Simulation summary

DFT (r2SCAN) run on As4 Co1 Cu3 La2 [P-4m2] finished: ΔE_f = -0.70 eV atom⁻¹
DFT (r2SCAN) run on Sc2 Se3 [Immm] finished: ΔE_f = -1.94 eV atom⁻¹
r2SCAN+rVV10 run on Cl4 H2 Ra1 [Fddd] finished: ΔE_f = -1.58 eV atom⁻¹
r2SCAN+rVV10 run on Cu15In4CrS20 [I-4] finished: ΔE_f = -0.46 eV atom⁻¹
r2SCAN+SOC run on HfGa7 [Fm-3m] finished: ΔE_f = -0.07 eV atom⁻¹
DFT (r2SCAN) run on CaCu6Ga6 [Immm] finished: ΔE_f = -0.24 eV atom⁻¹
r2SCAN+rVV10 run on Al2 Co1 Cu6 Pt3 [Cm] (remark: doubtful: it includes the strain energy of another functional's geometry) finished: ΔE_f = -0.34 eV atom⁻¹
r2SCAN+U run on Cr5 O10 V1 [P-1] finished: ΔE_f = -2.32 eV atom⁻¹
r2SCAN+D4 run on Au6 O7 Si2 [P2/c] (remark: doubtful: it includes the strain energy of another functional's geometry) finished: ΔE_f = -0.98 eV atom⁻¹
DFT (r2SCAN) run on Na4Cd3In [P-4m2] finished: ΔE_f = -0.16 eV atom⁻¹
RPA@r2SCAN run on Al3 Pt1 [P63/mmc] finished: ΔE_f = -0.50 eV atom⁻¹
DFT (r2SCAN) run on AuHf30SbC15TeBr28 [Cm] finished: ΔE_f = -1.28 eV atom⁻¹
DFT (r2SCAN) run on γ2-Mn5Al8 [R3m] finished: ΔE_f = -0.24 eV atom⁻¹; vs experimental value: formation enthalpy = -40.8 kcal/mol (298 K)
r2SCAN+rVV10 run on C10H17AuCuN6O [P-1] finished: ΔE_f = -0.01 eV atom⁻¹
r2SCAN+rVV10 run on At6 Cs2 Li1 Y1 [Fm-3m] finished: ΔE_f = -1.42 eV atom⁻¹
DFT (r2SCAN) run on Ag1 F3 Mg1 [R-3c] finished: ΔE_f = -2.77 eV atom⁻¹